PBEsol predicts that MgCu₂SnTe₄ (I4̄, No. 82) has a lowest zone-center optical phonon frequency (negative if imaginary) of 48.10 cm-1, a κl,avg (300 K) of 5.712 W/m-K, a lattice thermal conductivity κ⊥ (normal to c) at 300 K of 5.779 W/m-K, a lattice thermal conductivity in the c direction at 300 K of 5.577 W/m-K and an isotopically pure lattice thermal conductivity κ_pure at 300 K, averaged over x, y and z of 5.811 W/m-K.
rVV10 gives α-O (C2/m) (at 1.5 GPa) a lowest zone-center optical phonon frequency (negative if imaginary) of 31.38 cm-1.
HSE06 predicts that Gd₃KNa₂S₆ (C2/m, No. 12) has a lowest zone-center optical phonon frequency (negative if imaginary) of 75.96 cm-1.
HSE06 predicts that Cu5Ge (R32) (+2.4% biaxial strain in the (0001) plane) has a lowest zone-center optical phonon frequency (negative if imaginary) of 99.26 cm-1.
MACE-MPA-0 (machine-learned potential) gives Rb₂Ga₂As₂O (C2/m, No. 12) a lowest zone-center optical phonon frequency (negative if imaginary) of 54.47 cm-1.
PBEsol predicts that Nb₃Sc₂Zn (P4/mmm, No. 123) has a lowest zone-center optical phonon frequency (negative if imaginary) of 63.07 cm-1.
SevenNet-0 (machine-learned potential) gives Cd₃N₂ (R3̄c, No. 167) a lowest zone-center optical phonon frequency (negative if imaginary) of 55.29 cm-1.
rVV10 predicts that CO2 (P42/mnm) (at 2 GPa) has a lowest zone-center optical phonon frequency (negative if imaginary) of 127.5 cm-1.